pyrochlore Ta2Ca2O7, holes by r2SCAN + SOC => thermoelectric power at 300 K and a carrier density of 1e+18 cm⁻³ 697 μV/K, thermoelectric power at 300 K and a carrier density of 1e+19 cm⁻³ 499 μV/K, thermoelectric power at 300 K and a carrier density of 1e+20 cm⁻³ 304 μV/K, thermoelectric power at 300 K and a carrier density of 1e+21 cm⁻³ 132 μV/K
In2SnTe4 (space group I-4), holes by r2SCAN + SOC (remark: The undoped crystal's own electrons and holes change the coefficient by 10 μV/K or more up to 10¹⁹ per cm³ at 600 K and up to 10¹⁹ at 900 K, and the second set's often at heavier doping and lower temperature too. Those values, of which some even have their sign reversed, hang on the gap, and on giving electrons and holes the same relaxation time. r2SCAN usually makes a gap too narrow. HSE06 gives these bands a gap of 0.66 eV) => thermoelectric power at 300 K and a carrier density of 1e+18 cm⁻³ 576 μV/K, thermoelectric power at 300 K and a carrier density of 1e+19 cm⁻³ 379 μV/K, thermoelectric power at 300 K and a carrier density of 1e+20 cm⁻³ 192 μV/K, thermoelectric power at 300 K and a carrier density of 1e+21 cm⁻³ 58 μV/K
TlSe-type In0.5Ga0.5Se, holes by HSE06 + SOC => thermoelectric power at 300 K and a carrier density of 1e+18 cm⁻³ 116 μV/K, thermoelectric power at 300 K and a carrier density of 1e+19 cm⁻³ 255 μV/K, thermoelectric power at 300 K and a carrier density of 1e+20 cm⁻³ 105 μV/K, thermoelectric power at 300 K and a carrier density of 1e+21 cm⁻³ 19 μV/K
tetragonal In2Ca4N (space group I4_1/amd), holes by r2SCAN + SOC (remark: The undoped crystal's own electrons and holes change the coefficient by 10 μV/K or more up to 10²⁰ per cm³ at 300 K, up to 10²¹ at 600 K and up to 10²¹ at 900 K, and the second set's often at heavier doping and lower temperature too. Those values hang on the overlap, and on giving electrons and holes the same relaxation time. r2SCAN can close a real gap. HSE06 gives these bands no gap) => thermoelectric power at 300 K and a carrier density of 1e+18 cm⁻³ 12 μV/K, thermoelectric power at 300 K and a carrier density of 1e+19 cm⁻³ 12 μV/K, thermoelectric power at 300 K and a carrier density of 1e+20 cm⁻³ 13 μV/K, thermoelectric power at 300 K and a carrier density of 1e+21 cm⁻³ 14 μV/K
trigonal GaYI (space group P-3m1), CB electrons by HSE06 + SOC => thermoelectric power at 300 K and a carrier density of 1e+18 cm⁻³ -62 μV/K, thermoelectric power at 300 K and a carrier density of 1e+19 cm⁻³ -62 μV/K, thermoelectric power at 300 K and a carrier density of 1e+20 cm⁻³ -60 μV/K, thermoelectric power at 300 K and a carrier density of 1e+21 cm⁻³ -26 μV/K
La4N2S3 (space group Pnnm), electrons by r2SCAN + SOC => thermoelectric power at 300 K and a carrier density of 1e+18 cm⁻³ -511 μV/K, thermoelectric power at 300 K and a carrier density of 1e+19 cm⁻³ -315 μV/K, thermoelectric power at 300 K and a carrier density of 1e+20 cm⁻³ -138 μV/K, thermoelectric power at 300 K and a carrier density of 1e+21 cm⁻³ -32 μV/K
silinaite (NaLiSi2O5·2H2O), CB electrons by r2SCAN + SOC => thermoelectric power at 300 K and a carrier density of 1e+18 cm⁻³ -409 μV/K, thermoelectric power at 300 K and a carrier density of 1e+19 cm⁻³ -218 μV/K, thermoelectric power at 300 K and a carrier density of 1e+20 cm⁻³ -71 μV/K
orthorhombic SnScSe3 (space group Cmc2_1), CB electrons by r2SCAN + SOC (remark: The undoped crystal's own electrons and holes change the coefficient by 10 μV/K or more up to 10²⁰ per cm³ at 300 K, up to 10²¹ at 600 K and up to 10²¹ at 900 K, and the second set's often at heavier doping and lower temperature too. Those values, of which some even have their sign reversed, hang on the overlap, and on giving electrons and holes the same relaxation time. r2SCAN can close a real gap. HSE06 gives these bands no gap) => thermoelectric power at 300 K and a carrier density of 1e+18 cm⁻³ 2 μV/K, thermoelectric power at 300 K and a carrier density of 1e+19 cm⁻³ 2 μV/K, thermoelectric power at 300 K and a carrier density of 1e+20 cm⁻³ 2 μV/K, thermoelectric power at 300 K and a carrier density of 1e+21 cm⁻³ 0 μV/K
orthorhombic In4IrBa (space group Pmma), holes by HSE06 + SOC => thermoelectric power at 300 K and a carrier density of 1e+18 cm⁻³ 5 μV/K, thermoelectric power at 300 K and a carrier density of 1e+19 cm⁻³ 5 μV/K, thermoelectric power at 300 K and a carrier density of 1e+20 cm⁻³ 5 μV/K, thermoelectric power at 300 K and a carrier density of 1e+21 cm⁻³ 7 μV/K
NbO(AsO4) (space group P4/n), electrons by HSE06 + SOC => thermoelectric power at 300 K and a carrier density of 1e+18 cm⁻³ -513 μV/K, thermoelectric power at 300 K and a carrier density of 1e+19 cm⁻³ -317 μV/K, thermoelectric power at 300 K and a carrier density of 1e+20 cm⁻³ -141 μV/K, thermoelectric power at 300 K and a carrier density of 1e+21 cm⁻³ -35 μV/K
SbTeI (space group C2/m), electrons by r2SCAN + SOC (remark: The undoped crystal's own electrons and holes change the coefficient by 10 μV/K or more up to 10¹⁸ per cm³ at 900 K, and the second set's often at heavier doping and lower temperature too. Those values hang on the gap, and on giving electrons and holes the same relaxation time. r2SCAN usually makes a gap too narrow. HSE06 gives these bands a gap of 1.04 eV) => thermoelectric power at 300 K and a carrier density of 1e+18 cm⁻³ -406 μV/K, thermoelectric power at 300 K and a carrier density of 1e+19 cm⁻³ -212 μV/K, thermoelectric power at 300 K and a carrier density of 1e+20 cm⁻³ -69 μV/K, thermoelectric power at 300 K and a carrier density of 1e+21 cm⁻³ -25 μV/K
trigonal YF3 (space group P-3c1), holes by HSE06 + SOC => thermoelectric power at 300 K and a carrier density of 1e+18 cm⁻³ 661 μV/K, thermoelectric power at 300 K and a carrier density of 1e+19 cm⁻³ 463 μV/K, thermoelectric power at 300 K and a carrier density of 1e+20 cm⁻³ 270 μV/K, thermoelectric power at 300 K and a carrier density of 1e+21 cm⁻³ 111 μV/K
cubic AlN (space group Fm-3m), CB electrons by HSE06 + SOC => thermoelectric power at 300 K and a carrier density of 1e+18 cm⁻³ -470 μV/K, thermoelectric power at 300 K and a carrier density of 1e+19 cm⁻³ -275 μV/K, thermoelectric power at 300 K and a carrier density of 1e+20 cm⁻³ -109 μV/K, thermoelectric power at 300 K and a carrier density of 1e+21 cm⁻³ -34 μV/K
P-AuBr, CB electrons by r2SCAN + SOC => thermoelectric power at 300 K and a carrier density of 1e+18 cm⁻³ -451 μV/K, thermoelectric power at 300 K and a carrier density of 1e+19 cm⁻³ -256 μV/K, thermoelectric power at 300 K and a carrier density of 1e+20 cm⁻³ -110 μV/K, thermoelectric power at 300 K and a carrier density of 1e+21 cm⁻³ -78 μV/K
tetragonal ZnSrF4 (space group I4_1/a), holes by r2SCAN + SOC (remark: The holes are so heavy that they may hop rather than move in bands, which the calculation assumes) => thermoelectric power at 300 K and a carrier density of 1e+18 cm⁻³ 783 μV/K, thermoelectric power at 300 K and a carrier density of 1e+19 cm⁻³ 585 μV/K, thermoelectric power at 300 K and a carrier density of 1e+20 cm⁻³ 389 μV/K, thermoelectric power at 300 K and a carrier density of 1e+21 cm⁻³ 207 μV/K
tetragonal ThSiSe (space group I4/mmm), holes by HSE06 + SOC => thermoelectric power at 300 K and a carrier density of 1e+18 cm⁻³ 23 μV/K, thermoelectric power at 300 K and a carrier density of 1e+19 cm⁻³ 23 μV/K, thermoelectric power at 300 K and a carrier density of 1e+21 cm⁻³ 28 μV/K
eta-Ta2N3, holes by r2SCAN + SOC (remark: The undoped crystal's own electrons and holes change the coefficient by 10 μV/K or more up to 10²¹ per cm³ at 300 K, up to 10²¹ at 600 K and up to 10²¹ at 900 K, and the second set's often at heavier doping and lower temperature too. Those values hang on the overlap, and on giving electrons and holes the same relaxation time. r2SCAN can close a real gap. HSE06 gives these bands no gap) => thermoelectric power at 300 K and a carrier density of 1e+18 cm⁻³ 5 μV/K, thermoelectric power at 300 K and a carrier density of 1e+19 cm⁻³ 5 μV/K, thermoelectric power at 300 K and a carrier density of 1e+20 cm⁻³ 5 μV/K, thermoelectric power at 300 K and a carrier density of 1e+21 cm⁻³ 4 μV/K
Li2CdSn (space group F-43m), electrons by HSE06 + SOC => thermoelectric power at 300 K and a carrier density of 1e+18 cm⁻³ 18 μV/K, thermoelectric power at 300 K and a carrier density of 1e+19 cm⁻³ 16 μV/K, thermoelectric power at 300 K and a carrier density of 1e+20 cm⁻³ -6 μV/K, thermoelectric power at 300 K and a carrier density of 1e+21 cm⁻³ -48 μV/K
orthorhombic TaBi3O7 (space group C222_1), CB electrons by HSE06 + SOC => thermoelectric power at 300 K and a carrier density of 1e+18 cm⁻³ -637 μV/K, thermoelectric power at 300 K and a carrier density of 1e+19 cm⁻³ -440 μV/K, thermoelectric power at 300 K and a carrier density of 1e+20 cm⁻³ -250 μV/K, thermoelectric power at 300 K and a carrier density of 1e+21 cm⁻³ -84 μV/K
Na2Sn(OH)6 (space group R-3), electrons by r2SCAN + SOC => thermoelectric power at 300 K and a carrier density of 1e+18 cm⁻³ -392 μV/K, thermoelectric power at 300 K and a carrier density of 1e+19 cm⁻³ -202 μV/K, thermoelectric power at 300 K and a carrier density of 1e+20 cm⁻³ -63 μV/K
rhombohedral Al2CO (space group R-3m), holes by HSE06 + SOC => thermoelectric power at 300 K and a carrier density of 1e+18 cm⁻³ 613 μV/K, thermoelectric power at 300 K and a carrier density of 1e+19 cm⁻³ 415 μV/K, thermoelectric power at 300 K and a carrier density of 1e+20 cm⁻³ 216 μV/K, thermoelectric power at 300 K and a carrier density of 1e+21 cm⁻³ 43 μV/K
tetragonal BeLiAs (space group P4/nmm), CB electrons by r2SCAN + SOC => thermoelectric power at 300 K and a carrier density of 1e+18 cm⁻³ -403 μV/K, thermoelectric power at 300 K and a carrier density of 1e+19 cm⁻³ -212 μV/K, thermoelectric power at 300 K and a carrier density of 1e+20 cm⁻³ -68 μV/K, thermoelectric power at 300 K and a carrier density of 1e+21 cm⁻³ -67 μV/K
orthorhombic MgSr2P2 (space group Cmc2_1), holes by HSE06 + SOC => thermoelectric power at 300 K and a carrier density of 1e+18 cm⁻³ 495 μV/K, thermoelectric power at 300 K and a carrier density of 1e+19 cm⁻³ 302 μV/K, thermoelectric power at 300 K and a carrier density of 1e+20 cm⁻³ 149 μV/K, thermoelectric power at 300 K and a carrier density of 1e+21 cm⁻³ 63 μV/K
tetragonal BaHI (space group P4/nmm), holes by HSE06 + SOC => thermoelectric power at 300 K and a carrier density of 1e+18 cm⁻³ 444 μV/K, thermoelectric power at 300 K and a carrier density of 1e+19 cm⁻³ 251 μV/K, thermoelectric power at 300 K and a carrier density of 1e+20 cm⁻³ 95 μV/K, thermoelectric power at 300 K and a carrier density of 1e+21 cm⁻³ 51 μV/K